Cs₄AgBr₂Cl [P2/m] by r²SCAN+rVV10 => Cs 5p PDOS per atom integrated over occupied states 6.0, band center ε_5p − E_VBM of occupied Cs states -8.63 eV, Ag 4d PDOS per atom integrated over occupied states 10, band center ε_4d − E_VBM of occupied Ag states -2.94 eV, Br 4p PDOS per atom integrated over occupied states 5.8, band center ε_4p − E_VBM of occupied Br states -2.63 eV